First-principles data

tetragonal Cu$_3$Ag$_2$Ta (space group P4mm)
functional: TM
volume of the unit cell: 85.25 Å³
number of atoms in the cell: 6
volume per atom: 14.21 Å³

trigonal Ga$_3$InAl$_2$As$_6$ (space group P31m)
functional: DFT (PBEsol)
volume of the unit cell (Z = 1): 282.5 Å³
volume per atom: 23.54 Å³

hexagonal Ag$_5$Yb (space group P6/mmm)
functional: DFT (r2SCAN)
volume of the unit cell: 123.2 Å³
number of formula units Z: 1

Ru3Rh2Al5 (space group P4/mmm)
functional: SevenNet-0 (machine-learned potential)
volume of the unit cell (Z = 1): 135.9 Å³
volume per atom: 13.59 Å³

triclinic SnGeSi$_4$ (space group P$\bar{1}$)
functional: GFN1-xTB (tight binding)
volume of the unit cell (12 atoms): 284.5 Å³

rhombohedral SrBaNa$_2$Br$_6$ (space group R3)
functional: r2SCAN+rVV10
volume of the unit cell (hexagonal axes): 1013 Å³
number of atoms in the cell: 30
volume per atom: 33.78 Å³

hexagonal IrLi (space group P$\bar{6}$m2)
functional: DFT (PBEsol)
volume of the unit cell (2 atoms): 26.48 Å³
volume per atom: 13.24 Å³

monoclinic NbLaBa$_2$O$_6$ (space group C2/m)
functional: SevenNet-l3i5+D3(BJ) (machine-learned potential)
volume of the unit cell (20 atoms): 327.2 Å³
volume per atom: 16.36 Å³

In4S4SeTe (space group C2/m)
functional: DFT (LDA)
volume of the unit cell (20 atoms): 446.2 Å³

monoclinic SnBi$_2$S$_5$ (space group C2/m)
functional: r2SCAN+rVV10
volume of the unit cell (Z = 20): 3957 Å³

tetragonal IrCa$_2$H$_5$ (space group I4mm)
functional: DFT (r2SCAN)
volume of the unit cell: 188.0 Å³
number of formula units Z: 2

monoclinic Sn$_3$Pb$_7$ (space group C2/m)
functional: DFT (PBEsol)
volume of the unit cell: 580.3 Å³
number of atoms in the cell: 20

tetragonal ZnPtAgTa (space group I$\bar{4}$m2)
functional: DFT (r2SCAN)
volume of the unit cell (Z = 2): 127.1 Å³

Mg3Pd6Ag2Au (space group C2/m)
functional: SG4
volume of the unit cell: 371.5 Å³
number of formula units Z: 2

Co2Pt3Ni3 (space group Pm)
functional: hybrid DFT (HSE06)
volume of the unit cell (8 atoms): 107.4 Å³

K3CeBi2Te6 (space group C2/m)
functional: r2SCAN+rVV10
volume of the unit cell (24 atoms): 885.1 Å³
volume per atom: 36.88 Å³

Pt
functional: EAM (force field)
volume of the unit cell: 60.24 Å³
number of atoms in the cell: 4
volume per atom: 15.06 Å³

beta-GaTe
functional: rev-vdW-DF2
volume of the unit cell (Z = 4): 247.4 Å³

NiSi (space group Pmmn)
functional: DFT (PBE)
volume of the unit cell: 46.95 Å³
number of formula units Z: 2

orthorhombic VTaNb$_2$Ge$_2$ (space group Immm)
functional: r2SCAN+SOC
volume of the unit cell (Z = 2): 194.7 Å³

cubic InAu$_4$Sb (space group F$\bar{4}$3m)
functional: DFT (PBE)
volume of the unit cell: 507.3 Å³
number of formula units Z: 4

tetragonal Zn$_2$BeMgO$_4$ (space group I$\bar{4}$2m)
functional: DFT (PBEsol)
volume of the unit cell (16 atoms): 165.3 Å³

monoclinic Ti$_4$ZrN$_5$ (space group C2/m)
functional: DFT (PBEsol)
volume of the unit cell: 196.6 Å³
number of formula units Z: 2

Sr3Ca12Y (space group P4/mmm)
functional: DFT (r2SCAN)
volume of the unit cell (Z = 1): 715.2 Å³

tetragonal NiPdSi$_2$ (space group P4mm)
functional: DFT (PBEsol)
volume of the unit cell (Z = 1): 50.79 Å³

TiRuNi2 (space group P4/mmm)
functional: hybrid DFT (HSE06)
volume of the unit cell: 48.77 Å³
number of formula units Z: 1

rhombohedral NiPbF$_8$ (space group R$\bar{3}$)
functional: DFT (r2SCAN)
volume of the unit cell (hexagonal axes): 348.3 Å³
number of formula units Z: 3

tetragonal TiHfN$_2$ (space group I4$_1$/amd)
functional: DFT (r2SCAN)
volume of the unit cell: 170.0 Å³
number of formula units Z: 4
volume per atom: 10.63 Å³

hexagonal Mo$_5$W$_2$N$_7$ (space group P$\bar{6}$m2)
functional: SevenNet-0 (machine-learned potential)
volume of the unit cell: 144.2 Å³
number of atoms in the cell: 14

In4Se3S (space group P3m1)
functional: r2SCAN+D4
volume of the unit cell: 231.9 Å³
number of atoms in the cell: 8

CsRbZn2Sb2 (space group P-3m1)
functional: PET-OMat-S (machine-learned potential)
volume of the unit cell: 217.5 Å³
number of formula units Z: 1
volume per atom: 36.25 Å³

tetragonal Rh$_2$LaSiAs (space group I4mm)
functional: r2SCAN+SOC
volume of the unit cell (Z = 2): 179.6 Å³
volume per atom: 17.96 Å³